When Ta4CN (C2/m) is calculated with DFT (PBEsol), the ΔE<sub>f</sub> is -0.8 eV/atom.